Simulation summary

SrCa7Co6Fe2O24 (Amm2) was studied in r2SCAN+U, where its electronic DOS at the Fermi energy equals 0.097 per eV per atom.

Within r2SCAN+rVV10, a fcc Pt(110)/proustite Ag3AsS3(11-20) stack is found to have a shortest interatomic distance across the interface of 2.28 Å and an interfacial dipole shift of 0.221 eV.

Within r2SCAN shifted to the HSE06 gap with spin–orbit coupling, PbBiO2I (Cmcm) is found to have a calculated E_onset − E_g of 0.32 eV, a photon energy at which the direct absorption coefficient reaches 10 μm⁻¹ of 3.27 eV, a direct contribution to the absorption coefficient at 589 nm of 0.00 per μm and a maximum theoretical PV efficiency for a 0.5-micrometer-thick absorber (direct absorption only) of 5.7 %.

Within r2SCAN+U shifted to the HSE06 gap, LiMn(PO4)2 (P-1) is found to have a long-wavelength refractive index of 2.16, an optical permittivity ε_opt of 4.65, a refractive index at 589 nm of 2.56, a birefringence in the long-wavelength limit of 0.571, a Δn at 589 nm of 1.251 and a photon energy at which the direct absorption coefficient reaches 1 μm⁻¹ of 2.32 eV.